Computed values

Crystal  Symmetry  Case  Method  Remark  Result
ordered InP0.75Sb0.25  Amm2, #38  biaxially strained by -0.75% in the (100) plane  r2SCAN meta-GGA  -  average volume per atom 27.7 Å3/atom
ZnMn2O4  I4_1/amd, #141  T = 300 K  r2SCAN+U  -  κph 20 W/(m·K); lattice thermal conductivity without isotope scattering 20 W/(m·K); κL at 100 nm grain size 9.5 W/(m·K); lattice thermal diffusivity (D_lat) 6.7 mm²/s; CV 2.92 MJ/(m³ K); anharmonic linewidth/frequency (heat-capacity-weighted, %) 1.4
CaCdOS  P6_3mc, #186  -  PBEsol+D3(BJ)  -  formation energy from the elements -1.91 eV per atom
Cu5Ge  Cmmm, #65  keeping the Cu5Si lattice  r2SCAN meta-GGA  -  frequency of the lowest Γ-point optical mode (negative values denote imaginary frequencies) 146.7 cm⁻¹
InMoSbO6  P4_2nm, #102  -  r2SCAN meta-GGA  -  5s orbital population per In atom (occupied states) 0.5; occupied In 5s band centre relative to the VBM -7.29 eV; 5p orbital population per In atom (occupied states) 0.7; occupied In 5p band centre relative to the VBM -5.77 eV; 4d orbital population per Mo atom (occupied states) 3.7; occupied Mo 4d band centre relative to the VBM -3.93 eV
Ca2P2O7  P21/c  holes  r2SCAN + spin-orbit coupling  The holes are so heavy that they may hop rather than move in bands, which the calculation assumes  Seebeck coefficient S at T = 900 K and doping concentration 1e+18 cm⁻³ 839 μV/K; Seebeck coefficient S at T = 900 K and doping concentration 1e+19 cm⁻³ 641 μV/K; Seebeck coefficient S at T = 900 K and doping concentration 1e+20 cm⁻³ 442 μV/K; Seebeck coefficient S at T = 900 K and doping concentration 1e+21 cm⁻³ 244 μV/K
Co3Mg on ZrO2  -  -  r2SCAN meta-GGA  a learned potential made the glass; this method failed a lab check: effective work function on HfO₂  gate electrode EWF 3.580 eV
TiIrAl3  Pm-3m, #221  neutral Ir-on-Ti antisite (Ir_Ti), vs. pure elements, 30 atoms/cell  r2SCAN meta-GGA  -  E_form -0.48 eV
B-Ta2O5  -  Al substituting for Ta (Al_Ta), defect formation energy minimized over growth conditions  r2SCAN with HSE06 band edges  further charges may be stable  defect formation energy with EF halfway between the VBM and CBM 1.41 eV
Ta5Ga6  Cmmm  -  r2SCAN meta-GGA  -  average volume per atom 16.2 Å3/atom
CaPtV2O8  P-3m1  -  r2SCAN meta-GGA  -  effective hole mass parallel to the ab plane 1.9 m₀; hole effective mass along the c axis 2.9 m₀
amorphous Ga19Ge24Te57  -  -  r2SCAN meta-GGA  a learned potential made the glass  DC dielectric constant 20.370